DFT-r2SCAN gives KNaAs2O6 (C2/c) a ΔE_hull of 29 meV/atom, an E_coh per atom of 4.09 eV/atom and a density of 3.42 g/cc.

HSE06 with spin–orbit coupling gives holes in Cu(C4H4N2)(SCN) (P21) a (S²σ/τ)_max at T = 300 K subject to abs(S) ≥ 100 μV/K of 6.9 ×10¹⁰ W/(m K² s).

DFT-r2SCAN predicts that CaTaAsO6 (P-31c) has a vibrational Helmholtz free energy at 50 K of 73 meV/atom, a vibrational Helmholtz free energy at 100 K of 71 meV/atom, a vibrational Helmholtz free energy at 200 K of 63 meV/atom, a vibrational Helmholtz free energy at 298 K of 48 meV/atom, a vibrational Helmholtz free energy at 600 K of -33 meV/atom and a vibrational Helmholtz free energy at 1000 K of -194 meV/atom.

DFT-r2SCAN gives MgNi (Pm-3m) a magnetic moment of 0.10 Bohr magnetons per atom.

r2SCAN+rVV10 with HSE06 band edges predicts that a HfSiO4(100) [I41/amd]/Sr2PdO3(101) [Immm] junction has a valence-band edge of the film above that of the substrate of -3.01 eV and a conduction-band edge of the film above that of the substrate of 2.25 eV.

DFT-r2SCAN predicts that La2CuN2 (I4/mmm) has an average atomic basin volume of lanthanum from Bader analysis of 20.4 Å^3, an average atomic basin volume of copper from Bader analysis of 17.6 Å^3 and an average atomic basin volume of nitrogen from Bader analysis of 14.2 Å^3.

r2SCAN+U gives Fe4W2O9 (Cc) (remark: the magnetic order is undecided) a magnetic moment of 0.00 Bohr magnetons per atom.

DFT-HSE06 gives Cd2Si3Se7S (Cm) a calculated direct band gap of 2.70 eV.

r2SCAN+rVV10 gives Ti2AlC(0001) [P63/mmc]/SrMoO4(101) [I41/a] (remark: this method failed a lab check: work of separation) a work of separation W_sep of 2.90 J m⁻².

DFT-r2SCAN gives Sr2PtAl (Amm2) a bandwidth of hyperbolic dispersion of 0.00 eV and a ⟨ε_2^inter⟩ (800–2500 nm) of 26.

r2SCAN+D4 gives AlAsO3 (aluminum arsenite) (R-3) a bulk modulus of 55 GPa.

r2SCAN+SOC gives a (100)-oriented surface of Ag5Cu3 (I4mm) (t_film = 5.9 Å) (remark: doubtful) an average DOS within approximately ±0.2 eV of the Fermi level of 0.336 states/eV per atom.

r2SCAN and r2SCAN+rVV10 predicts that InAsS4 (I-4) has a largest component of the Pockels tensor of 8.61 pm/V, a max. electro-optic FOM (n³r) of 112 pm/V and a highest n³r normalized by the relative permittivity in the field direction of 13.1 pm/V.

DFT-r2SCAN predicts that Ba7BrClF12 (P-6) has an average atomic basin volume of barium from Bader analysis of 23.6 Å^3, an average atomic basin volume of bromine from Bader analysis of 35.1 Å^3, an average atomic basin volume of chlorine from Bader analysis of 31.5 Å^3 and an average atomic basin volume of fluorine from Bader analysis of 15.2 Å^3.

DFT-r2SCAN predicts that CsC4O2N2H3S (C2/m) has a % change in a per 1% change in cell volume of 0.54, a percentage b-axis strain at 1% volumetric strain of 0.06 and a percentage change in lattice constant c for a volume change of 1% of 0.24.

a dielectric-dependent hybrid with spin–orbit coupling gives the β-Ga1.75In0.25O3/β-Ga2O3 interface, (−201) orientation, at the in-plane lattice constant of β-Al0.5In0.25Ga1.25O3 a conduction-band edge of the second layer above that of the first layer of 0.030 eV, a calculated energy gap of the first layer of 4.841 eV and a calculated energy gap of the second layer of 4.977 eV.

DFT-r2SCAN predicts that Cu2CdSnTeS3 (Cm) has a rigidity modulus of 24 GPa and a Young modulus of 63 GPa.

DFT-r2SCAN predicts that Am2Ge2O7 (Fd-3m) has a local magnetic moment on Am of 5.24 μB.

BEEF-vdW predicts that KB3S5 (P1) (ε_[010] = +2.4%, uniaxial) has a V/N of 21.8 Å^3/atom.

DFT-r2SCAN gives LiBa2Al(CN2)4 (P212121) a ∂E_g/∂p of 52.1 meV/GPa, a calculated V(dE_g/dV) of -2.31 eV, a calculated derivative of the smallest direct gap with respect to ln V of -2.57 eV and a bulk modulus of 44.4 GPa.

r2SCAN+U predicts that NaCrF4 (P21/c) has a calculated direct band gap of 3.28 eV.

r2SCAN+rVV10 gives PtUSe4 (P2/m) an occupied Se 4p band centre relative to E_F of -3.30 eV.

HSE06 with spin–orbit coupling gives n-type carriers in CsHS2O7 (P-1) a Seebeck coefficient (1e+18 cm⁻³ doping, 600 K) of -508 μV K⁻¹, a Seebeck coefficient (1e+19 cm⁻³ doping, 600 K) of -312 μV K⁻¹ and a Seebeck coefficient (1e+20 cm⁻³ doping, 600 K) of -134 μV K⁻¹.

DFT-r2SCAN predicts that Hf3Zr2N4 (C2/m) (P = 7.5 GPa) has an average DOS within approximately ±0.2 eV of the Fermi level of 0.332 states/eV per atom.